DFT results

trigonal NaBaMoF6 (No. 149) was studied in r2SCAN+U, where its net magnetization equals 0.33 μB per atom.

monoclinic Mo6FeNi3N2 (No. 4) was studied in r2SCAN meta-GGA, where its net magnetization equals 0.22 μB per atom.

rhombohedral OsGaCl6 (No. 166) was studied in r2SCAN+rVV10 (remark: not the ground state), where its net magnetization equals 0.00 μB per atom.

monoclinic La2CoCu (No. 11) was studied in r2SCAN meta-GGA, where its net magnetization equals 0.00 μB per atom.

Within r2SCAN meta-GGA, monoclinic Sc2NiGe (No. 11) is found to have a net magnetization of 0.00 μB per atom.

tetragonal RbRhBi3 (No. 107) was studied in r2SCAN+rVV10, where its net magnetization equals 0.00 μB per atom.

BaFe2O4 (Cmc21) was studied in HSE06 hybrid DFT, where its net magnetization equals 0.00 μB per atom.

monoclinic HfVO4 (No. 12) was studied in DFT (PBEsol), where its net magnetization equals 0.17 μB per atom.

Within HSE06 hybrid DFT, Sr2CrO3H (Immm) (remark: not the ground state) is found to have a net magnetization of 0.43 μB per atom.

Within r2SCAN meta-GGA, tetragonal tungsten disilicide (No. 139) is found to have a net magnetization of 0.00 μB per atom.

VSi17N24 (Pm) was studied in r2SCAN meta-GGA (remark: the magnetic order is undecided), where its net magnetization equals 0.02 μB per atom.

monoclinic CuAl2(SeO3)4 (No. 14) was studied in r2SCAN+rVV10, where its net magnetization equals 0.00 μB per atom.

Within r2SCAN meta-GGA, cubic Sc17Co8Ga7 (No. 225) is found to have a net magnetization of 0.00 μB per atom.

The (010) facet of monoclinic Sr2CoReO6 (No. 14) (d_slab = 11.0 Å) was studied in BEEF-vdW (remark: not the ground state; doubtful), where its net magnetization equals 0.20 μB per atom.

trigonal LiLuTe2 (No. 164) was studied in r2SCAN meta-GGA, where its net magnetization equals 0.00 μB per atom.

Within r2SCAN+U, triclinic CoFe2V3(PO4)6 (No. 1) is found to have a net magnetization of 0.11 μB per atom.

orthorhombic FeIrPt2 (No. 65) was studied in r2SCAN meta-GGA, where its net magnetization equals 1.08 μB per atom.

cubic Gd3Bi5O12 (No. 217) was studied in r2SCAN meta-GGA, where its net magnetization equals 0.35 μB per atom.

tetragonal Mg5CoNi2O8 (No. 123) was studied in HSE06 hybrid DFT (remark: not the ground state), where its net magnetization equals 0.44 μB per atom.

hexagonal LaZr35 (No. 191) was studied in r2SCAN meta-GGA, where its net magnetization equals 0.00 μB per atom.

SrLaMgRuO6 (Pc) was studied in r2SCAN meta-GGA, where its net magnetization equals 0.00 μB per atom.

Sc4IrBi (P21/m) was studied in r2SCAN meta-GGA, where its net magnetization equals 0.19 μB per atom.

Within r2SCAN meta-GGA, orthorhombic Y3ScZn (No. 63) is found to have a net magnetization of 0.00 μB per atom.

VPtGa (Cmcm) (-4.5% uniaxial strain along [010]) was studied in DFT (PBEsol), where its net magnetization equals 0.00 μB per atom.